We ran r2SCAN+rVV10 on KAu4In4 (I4/m, tetragonal) and found that its formation energy from the elements is -0.27 eV/atom.